Simulation summary

According to r2SCAN+rVV10, C16H12Ag2N8 (P-1, #2) has a hole effective mass at 4° from the a axis of 1.5 m_0, a hole effective mass at 16° from the normal to the ac plane of 3.1 m_0 and a valence-band hole effective mass at an angle of 20° to the reciprocal axis c* of 6.6 m_0.

According to r2SCAN+rVV10, LaYS3 (P21/m) has a ratio of bulk modulus to shear modulus of 2.09, a longitudinal sound velocity of 5.31 km/s, a transverse elastic wave velocity vt of 2.87 km/s, a Debye velocity of 3.21 km/s, a characteristic Debye temperature Θ of 327 K and a minimum lattice contribution to the thermal conductivity of 0.72 W/m-K.

At the HSE06 level, WZn2MgN4 (I-42m, #121) shows a computed bandgap of 3.60 eV.

At the r2SCAN level, Sn4Pt3NiBa2 (P-4m2, #115) shows a Ba-site Vzz of 2.77 ×10²¹ V/m², a η of the EFG at Ba of 0.35, an absolute value of eQV_zz/h at the barium nucleus of 15.8 MHz, a position of the highest-frequency peak in the barium NQR spectrum of 8.05 MHz, a Ni-site Vzz of 0.41 ×10²¹ V/m² and a η of the EFG at Ni of 0.00.

At the r2SCAN+rVV10 level, Sc5PTe5 (C2/m, #12) shows a P-site Vzz of 2.96 ×10²¹ V/m² and a η of the EFG at P of 0.27.

At the Boltzmann equation in PET-MAD, on a structure that the potential relaxed and DFT didn't level, Cu2GeO3 (Cm, #8) (temperature: 300) shows a relative coherence contribution to the lattice thermal conductivity at room temperature (BTE, machine-learned potential) of 4.67 %, a four-phonon scattering rate normalized to the total rate for heat-carrying phonons at room temperature (BTE with MLP force constants) of 16.0 %, a Λ50 at room temperature (phonon BTE, MLIP) of 27.7 nm, a MLIP lattice thermal conductivity in the a direction at room temperature from the phonon BTE of 5.19 W/m-K, a MLIP-based phonon thermal conductivity in the b direction at room temperature from Boltzmann transport theory of 4.87 W/m-K and a c-axis κ_lat at room temperature from Boltzmann transport with a machine-learned force field of 8.05 W/m-K.

At the r2SCAN level, PdZr2C (Cmcm, #63) shows an optical dielectric constant (real part, 633 nm) of 1.7 and an imaginary relative permittivity (2nk) at 633 nm of 20.

At the r2SCAN level, Ga4AuNi3Y2 (P-4m2, #115) shows an Y-site Vzz of 3.94 ×10²¹ V/m² and a η of the EFG at Y of 0.20.